Simulation summary

At the r²SCAN+rVV10 shifted to the HSE06 gap level, CsRb2Pb2Br7 (C2/m) shows a calculated onset above band gap of 0.01 eV, an onset of direct absorption at 10 per μm of 3.22 eV, a direct absorption at 589 nm of 0.00 per μm and an efficiency of an ideal solar cell 0.5 μm thick by direct absorption of 10.3 %.
At the r²SCAN+U shifted to the HSE06 gap level, Li3Ni2Co2O8 (P-1) shows a calculated onset above band gap of 0.43 eV, an onset of direct absorption at 10 per μm of 1.81 eV, a direct absorption at 589 nm of 16 per μm and an efficiency of an ideal solar cell 0.5 μm thick by direct absorption of 0.3 %.
According to r²SCAN+U shifted to the HSE06 gap, Ba5Cr5O14 (C2/m) has a calculated onset above band gap of 0.14 eV, an onset of direct absorption at 10 per μm of 3.99 eV, a direct absorption at 589 nm of 4.0 per μm and an efficiency of an ideal solar cell 0.5 μm thick by direct absorption of 14.3 %.
At the r²SCAN shifted to the HSE06 gap level, La2EuS4 (I-42d) shows a calculated onset above band gap of 0.09 eV, an onset of direct absorption at 10 per μm of 2.23 eV, a direct absorption at 589 nm of 3.6 per μm and an efficiency of an ideal solar cell 0.5 μm thick by direct absorption of 23.8 %.
According to r²SCAN+rVV10 shifted to the HSE06 gap, CsCuZrSeS2 (Cmcm) has a calculated onset above band gap of 0.04 eV, an onset of direct absorption at 10 per μm of 2.50 eV, a direct absorption at 589 nm of 5.3 per μm and an efficiency of an ideal solar cell 0.5 μm thick by direct absorption of 27.8 %.
According to r²SCAN+rVV10 shifted to the HSE06 gap, Ba5As3H (P63/mcm) has a calculated onset above band gap of 0.30 eV, an onset of direct absorption at 10 per μm of 1.98 eV, a direct absorption at 589 nm of 14 per μm and an efficiency of an ideal solar cell 0.5 μm thick by direct absorption of 26.5 %.
According to r²SCAN+rVV10 shifted to the HSE06 gap, C12H14ClN3 (P-1) has a calculated onset above band gap of 0.02 eV, an onset of direct absorption at 10 per μm of 2.53 eV, a direct absorption at 589 nm of 0.00 per μm and an efficiency of an ideal solar cell 0.5 μm thick by direct absorption of 12.6 %.
According to r²SCAN shifted to the HSE06 gap, ScAsS (Pnma) has a calculated onset above band gap of 0.66 eV, an onset of direct absorption at 10 per μm of 1.67 eV, a direct absorption at 589 nm of 24 per μm and an efficiency of an ideal solar cell 0.5 μm thick by direct absorption of 9.2 %.